With r²SCAN, we obtain for P2I2O9 (Cc) an energy above hull of 0.0 meV/atom, a cohesive energy of 3.95 eV/atom, a density of 3.82 g/cm³ and a formation energy with spin-orbit coupling of -1.263 eV/atom.

Calculations on ScInVCl6 (P-31c) with r²SCAN+U+rVV10 yield an energy above hull of 21 meV/atom and a density of 2.84 g/cm³.

Calculations on Ca2CuP2O8 (P-1) with r²SCAN yield an energy above hull of 0.0 meV/atom, a cohesive energy of 5.55 eV/atom and a density of 3.29 g/cm³.

With r²SCAN+U, we obtain for Cr2Sr3O8 (P-1) an energy above hull of 0.0 meV/atom and a density of 4.55 g/cm³.

With r²SCAN, we obtain for K3MnH6 (Fm-3m) an energy above hull of 9 meV/atom, a cohesive energy of 2.20 eV/atom and a density of 2.04 g/cm³.

Calculations on MnLiNa2F6 (P21/c) with r²SCAN+U yield an energy above hull of 12 meV/atom and a density of 3.31 g/cm³.

Calculations on RbAlSe2O8 (P-3) with r²SCAN yield an energy above hull of 0.0 meV/atom, a cohesive energy of 4.18 eV/atom and a density of 3.70 g/cm³.

Calculations on FeH2P2O7 (C2/c) with r²SCAN+U yield an energy above hull of 0.0 meV/atom and a density of 3.06 g/cm³.